Calculated properties

formula	symmetry	system	functional	remark	result
PtCeSr2O6	C2/m, no. 12	-	r2SCAN	-	mean Bader charge (Sr) 1.63 e; mean Bader charge (Ce) 2.27 e; mean Bader charge (Pt) 1.64 e; mean Bader charge (O) -1.19 e
Al2SrSb2O7	R32, no. 155	nitrogen-for-oxygen substitution, 18f site at (-0.0, 0.61, 0.07), most favorable growth conditions for the defect	r2SCAN with HSE06 band edges	-	formation energy with Fermi level at valence band top (charge +1) 3.38 eV; formation energy with Fermi level at valence band top (charge 0) 3.50 eV; formation energy with Fermi level at valence band top (charge -1) 5.54 eV
Al2FeMn	Cmmm, no. 65	-	r2SCAN	-	states at the Fermi level 0.38 per eV per atom
I-4 Cu2ZnSnS4(001) with a P4/nmm BiOBr(001) overlayer, fit 2	-	-	r2SCAN+rVV10	-	work of separation 0.380 J/m²; shortest distance across 2.93 Å; interface dipole -0.578 eV
CoP2	P21/c, no. 14	-	r2SCAN	-	rms displacement along one axis at 0 K (Co) 0.033 Å; rms displacement along one axis at 0 K (P) 0.042 Å
HgAg2SiTeSe3(010) slab	Cm, no. 8	-	r2SCAN+rVV10	on (010), with the saddle 0.22 eV below the gas	barrier to splitting gaseous H2S in the try's functional 0.00 eV
Ni5Co	C2/m, no. 12	-	r2SCAN	-	states at the Fermi level 0.98 per eV per atom
Cr2S3O12	R-3, no. 148	-	r2SCAN+U	-	largest spin moment within a sphere 2.43 μB
P63/mmc Pt2B(0001) on P-4m2 InGaSb2(100) [zincblende (110)]	-	-	r2SCAN+rVV10	this method failed a lab check: work of separation	work of separation 2.22 J/m²
GaS	C2/m, no. 12	at T = 600 K	r2SCAN+rVV10	-	cubic forces at classical thermal displacements percent of harmonic 24; four phonon percent of heat carrying phonons scattering 17; tunnelling percent of conductivity 3
NbV2Ir	Ama2	-	r2SCAN	-	resistivity times mean free path along worst axis 14.2 ×10⁻¹⁶ Ω m²
ZnIn2CrF6	I4/mmm	-	r2SCAN+U	-	nearest neighbours (Zn–F) 1.98 Å; nearest neighbours (Cr–F) 1.99 Å; nearest neighbours (In–F) 2.89 Å